Simulation summary

Q: What does DFT-r2SCAN give for Mg$_2$Cu$_2$Zn (Immm)?
A: The colour CIELAB (L*) is 88, the colour CIELAB (a*) is 7, the colour CIELAB (b*) is 1 and the colour CIELAB (C*) is 7.